TiIr₂In (I4/mmm, no. 139)
functional: r2SCAN+SOC
unit cell volume: 125.5 Å³
number of atoms in the cell: 8

Cs₄PbMg₃I₁₂ (R-3m, no. 166)
functional: r²SCAN
unit cell volume (hexagonal axes, Z = 3): 2651 Å³
volume per atom: 44.18 Å³

SiGeCO2 (C2221)
functional: PBE+D3(BJ)
unit cell volume (Z = 4): 228.1 Å³

MoRu₄Al₃ (P4/mmm, no. 123)
functional: LAK
volume of the unit cell (Z = 1): 112.2 Å³

C₁₄H₁₈I₂N₂ (P2₁/c, no. 14)
functional: r2SCAN+rVV10
volume of the conventional unit cell: 786.2 Å³
number of atoms in the cell: 72

Ni₃CuN (Pm-3m, no. 221)
functional: HSE12
cell volume: 51.45 Å³
number of formula units Z: 1

ordered MgSe₀.₁₂₅Te₀.₈₇₅ (Fmm2, no. 42)
functional: r²SCAN
volume of the unit cell: 2090 Å³
number of atoms in the cell: 64

Co₄CuAl₅ (C2/m, no. 12)
functional: r²SCAN
unit cell volume: 231.3 Å³
number of formula units Z: 2

LiCu (P-6m2, no. 187)
functional: r²SCAN
volume of the conventional unit cell: 24.84 Å³
number of atoms in the cell: 2

Cu₃VSe₄ (Pmn2₁, no. 31)
functional: MACE-MPA-0 (machine-learned potential)
unit cell volume: 350.8 Å³
number of atoms in the cell: 16
volume per atom: 21.93 Å³

Zr₂NCl (P-6m2, no. 187)
functional: PET-OMat-S (machine-learned potential)
unit cell volume: 61.39 Å³
number of formula units Z: 1

ZnAl₂SnN₄ (I-42m, no. 121)
functional: PET-MAD-S 1.6 (machine-learned potential)
cell volume V: 189.5 Å³
number of atoms in the cell: 16